Simulation summary

At the DFT (PBEsol) level, CoNi4Al5 (P3m1, No. 156) (remark: another spin order may be lower) shows a total magnetic moment of 1.12 μB/formula unit. According to r2SCAN meta-GGA, CoAl (R-3m, No. 166) (remark: another spin order may be lower) has a total magnetic moment of 1.18 μB/formula unit. According to r2SCAN meta-GGA, LaY2H4 (R-3m, No. 166) has a total magnetic moment of 0.6 μB/formula unit. At the LAK level, L12 Ni3Fe shows a total magnetic moment of 5.59 μB/formula unit. According to rMS-RPBEl, FeMg2 (Cmcm, No. 63) (remark: another spin order may be lower) has a total magnetic moment of 2.42 μB/formula unit. At the r2SCAN+rVV10 level, C13H8ClCuN5O (P21/m, No. 11) shows a total magnetic moment of 0.00 μB/formula unit. At the r2SCAN meta-GGA level, LiScS2 (R-3m) shows a total magnetic moment of 0.00 μB/formula unit. According to PBEsol+U, Li2FeCl4 (Cmmm) (remark: other calculations of this phase find no net moment) has a total magnetic moment of 3.99 μB/formula unit.